First-principles data

- orthorhombic BiSnSc4N (Cmcm, #63): r²SCAN calculated E_gap 0.0 eV
- CsBa(O2)2 (I41/amd): HSE calculated E_gap 0.0 eV